Computed values

We ran r2SCAN + SOC on free holes in Ga₄Sb₃As (space group P4̄3m) (remark: The undoped crystal's own electrons and holes change the coefficient by 10 μV/K or more up to 10¹⁹ per cm³ at 300 K, up to 10¹⁹ at 600 K and up to 10²⁰ at 900 K, and the second set's often at heavier doping and lower temperature too. Those values, of which some even have their sign reversed, hang on the overlap, and on giving electrons and holes the same relaxation time. r2SCAN can close a real gap. HSE06 gives these bands a gap of 0.27 eV) and found that its maximum PF/τ at 300 K is 4.2 ×10¹⁰ W/(m K² s), its maximum PF/τ at 600 K is 16 ×10¹⁰ W/(m K² s) and its maximum PF/τ at 900 K is 36 ×10¹⁰ W/(m K² s).

We ran r2SCAN+rVV10 with HSE06 band edges on Pb vacancy in beta-PbO (space group Pbcm) (in the growth that favours it most) and found that its defect formation energy at the valence band maximum (q = -2) is 4.55 eV.